DFT results

## Fe₂Cr₃O₁₂ in P2₁/c
r2SCAN+U results
unit cell volume (Z = 4): 976.5 Å³

## MgGa in R3̄m
PBEsol+SOC results
unit cell volume (hexagonal axes): 113.5 Å³
number of formula units Z: 3

## MgAl2O4 spinel in Fd-3m
PBEsol+D3 results
unit cell volume: 533.9 Å³
number of formula units Z: 8
volume per atom: 9.535 Å³

## Ru₂TiAl in P4/mmm
DFT-r2SCAN results
unit cell volume: 55.32 Å³
number of atoms in the cell: 4

## cubic Laves phase CaIr₂
DFT-PBEsol results
unit cell volume (Z = 8): 420.4 Å³
volume per atom: 17.52 Å³

## SrCu₄AsP₂ in P4/mmm
DFT-r2SCAN results
unit cell volume (Z = 1): 127.8 Å³

## Ta3NbPt in Cm
DFT-PBEsol results
unit cell volume (10 atoms): 169.2 Å³
volume per atom: 16.92 Å³

## CuC3N3H4Br in P-1
r2SCAN+rVV10 results
unit cell volume (Z = 2): 281.5 Å³

## LaCoIr in Imma
DFT-PBEsol results
unit cell volume (12 atoms): 203.5 Å³

## BaZnSi₃ in I4̄m2
DFT (LDA) results
unit cell volume: 195.7 Å³
number of formula units Z: 2

## MnPtNi₆ in Fm3̄m
DFT-PBEsol results
unit cell volume: 361.8 Å³
number of atoms in the cell: 32
volume per atom: 11.31 Å³

## Cd₃Zn₃Te₃SSe₂ in Cm
DFT-HSE06 results
unit cell volume: 676.4 Å³
number of atoms in the cell: 24

## ordered CsRbTe₀.₅Se₀.₅ in Imma
DFT-PBEsol results
unit cell volume: 1173 Å³
number of atoms in the cell: 24

## K₂AuCuS₂ in C2/m
DFT-PBEsol results
unit cell volume (12 atoms): 342.6 Å³

## Sr₃CdO₄ in I4̄3m
DFT-r2SCAN results
unit cell volume: 1027 Å³
number of formula units Z: 8

## Sr₆IrSb₂ in P6̄2m
r2SCAN+rVV10 results
unit cell volume: 307.7 Å³
number of atoms in the cell: 9
volume per atom: 34.19 Å³